{"compound": "Zr2MoC3", "space_group": "P63/mmc", "method": "r²SCAN", "crystal density [g/cm^3]": 7.29, "E_coh per atom [eV per atom]": 7.37, "electronic density of states at the Fermi level N(EF) [per eV per atom]": 0.021}
{"compound": "W3Te5S", "space_group": "Cm", "method": "r2SCAN+rVV10", "crystal density [g/cm^3]": 9.081, "mean NN distance [Å]": 2.582, "unit-cell parameter a [Å]": 6.024, "cell length b [Å]": 10.43, "cell parameter along the c axis [Å]": 7.368, "interaxial angle β in the conventional cell [degrees]": 105.2}
{"compound": "SrHgHfZrO6", "space_group": "Pc", "method": "r²SCAN", "crystal density [g/cm^3]": 8.02, "ΔE vs. competing phases [meV atom⁻¹]": 64, "E_coh per atom [eV per atom]": 6.10}
{"compound": "amorphous Hf–Si–O–N (32 at.% Hf, 5.7 at.% Si, 36.1 at.% O and 26.2 at.% N)", "method": "r2SCAN+rVV10", "remark": "a learned potential made the glass", "volumetric mass density [g/cm^3]": 8.96}
{"compound": "DyMgAg intermetallic", "space_group": "P-62m", "method": "r²SCAN", "crystal density [g/cm^3]": 7.03, "ΔE vs. competing phases [meV atom⁻¹]": -21, "electronic density of states at the Fermi level N(EF) [per eV per atom]": 0.75}
{"compound": "NaGeSiN3", "space_group": "Cc", "method": "r2SCAN+rVV10", "crystal density [g/cm^3]": 4.11, "ΔE vs. competing phases [meV atom⁻¹]": 143, "E_coh per atom [eV per atom]": 4.76}
{"compound": "scandium monoselenide", "space_group": "P-6m2", "method": "r²SCAN", "crystal density [g/cm^3]": 4.986, "mean NN distance [Å]": 2.761, "unit-cell parameter a [Å]": 3.667, "cell parameter along the c axis [Å]": 3.545, "closest interatomic contact involving scandium [Å]": 2.761}
{"compound": "Rb2SCl6", "space_group": "Fm-3m", "method": "r²SCAN", "crystal density [g/cm^3]": 2.802, "mean NN distance [Å]": 2.598, "unit-cell parameter a [Å]": 9.952, "mean distance between the sulfur site and the 6 closest atoms [Å]": 2.334}
{"compound": "BeB2C2", "space_group": "Pmmn", "method": "rev-vdW-DF2", "crystal density [g/cm^3]": 2.34, "ΔE vs. competing phases [meV atom⁻¹]": 13}
{"compound": "Hf11Sn2N10 (hafnium tin nitride)", "space_group": "P-6m2", "method": "r²SCAN", "crystal density [g/cm^3]": 12.93, "ΔE vs. competing phases [meV atom⁻¹]": 43, "E_coh per atom [eV per atom]": 7.07, "electronic density of states at the Fermi level N(EF) [per eV per atom]": 0.22}
{"compound": "Tl2ZrO3 (thallium zirconium oxide)", "space_group": "P2_1/m", "method": "vdW-DF-cx", "crystal density [g/cm^3]": 8.55, "ΔE vs. competing phases [meV atom⁻¹]": 54}
{"compound": "La7Pd3 intermetallic", "space_group": "P6_3mc", "method": "r²SCAN", "crystal density [g/cm^3]": 6.95, "ΔE vs. competing phases [meV atom⁻¹]": -16, "E_coh per atom [eV per atom]": 4.52, "electronic density of states at the Fermi level N(EF) [per eV per atom]": 1.05}